First-principles data

| Formula | Space group | Functional | Result |
|---|---|---|---|
| Ti2Nb3Mo2 | C2/m | DFT-r2SCAN | E above hull 46 meV atom⁻¹; cohesive energy per atom 5.74 eV per atom; density of states at the Fermi energy 1.13 per eV per atom; band-structure Sommerfeld coefficient γ_band 18.69 mJ/(mol K²); theoretical density 7.94 g/cm3 |
| dizirconium carbide (Zr2C) | Pnma | DFT-r2SCAN | E above hull 54 meV atom⁻¹; cohesive energy per atom 7.02 eV per atom; density of states at the Fermi energy 0.68 per eV per atom; band-structure Sommerfeld coefficient γ_band 4.83 mJ/(mol K²); theoretical density 6.21 g/cm3 |
| La2ZrIrAs2O2 | P-4m2 | DFT-r2SCAN | E above hull 108 meV atom⁻¹; cohesive energy per atom 6.26 eV per atom; density of states at the Fermi energy 0.19 per eV per atom; band-structure Sommerfeld coefficient γ_band 3.52 mJ/(mol K²); theoretical density 7.89 g/cm3; formation energy per atom including spin-orbit coupling -2.251 eV per atom |
| Sr2Au3Ga4Si2 | Cmmm | DFT-r2SCAN | E above hull 27 meV atom⁻¹; cohesive energy per atom 3.65 eV per atom; density of states at the Fermi energy 0.33 per eV per atom; band-structure Sommerfeld coefficient γ_band 8.7 mJ/(mol K²); theoretical density 7.92 g/cm3; formation energy per atom including spin-orbit coupling -0.533 eV per atom |
| Li4PaPu3S8 | R-3m | DFT-r2SCAN | E above hull 33 meV atom⁻¹; cohesive energy per atom 4.74 eV per atom; density of states at the Fermi energy 0.64 per eV per atom; band-structure Sommerfeld coefficient γ_band 24.0 mJ/(mol K²); theoretical density 6.01 g/cm3; formation energy per atom including spin-orbit coupling -1.846 eV per atom |
| Rh7Pt2 | P-31m | DFT-r2SCAN | E above hull 8 meV atom⁻¹; cohesive energy per atom 5.51 eV per atom; density of states at the Fermi energy 1.50 per eV per atom; band-structure Sommerfeld coefficient γ_band 31.86 mJ/(mol K²); theoretical density 14.56 g/cm3; formation energy per atom including spin-orbit coupling -0.014 eV per atom |
| ScTiP | Pnma | DFT-r2SCAN | E above hull 24 meV atom⁻¹; cohesive energy per atom 5.25 eV per atom; density of states at the Fermi energy 0.46 per eV per atom; band-structure Sommerfeld coefficient γ_band 3.27 mJ/(mol K²); theoretical density 4.11 g/cm3 |
| LaCo2Ru | R-3m | DFT-r2SCAN | E above hull 103 meV atom⁻¹; cohesive energy per atom 4.94 eV per atom; density of states at the Fermi energy 0.78 per eV per atom; band-structure Sommerfeld coefficient γ_band 7.32 mJ/(mol K²); theoretical density 7.83 g/cm3 |